{"compound": "ScMg2Si2", "space_group": "#136", "method": "DFT-r2SCAN", "conventional cell volume (Z = 4) [Å³]": 377.4, "volume per atom [Å³]": 18.87}
{"compound": "Cs4HfSe4", "space_group": "I-42m", "method": "r2SCAN+rVV10", "cell volume (18 atoms) [Å³]": 750.6, "volume per atom [Å³]": 41.70}
{"compound": "Pb4SbAsBr2", "space_group": "I-4m2", "method": "PET-OMat-S (machine-learned potential)", "unit cell volume [Å³]": 551.9, "number of atoms in the cell": 16, "volume per atom [Å³]": 34.49}
{"compound": "vanadyl phosphate", "space_group": "#12", "method": "r2SCAN+rVV10", "volume of the conventional unit cell [Å³]": 342.4, "number of formula units Z": 4}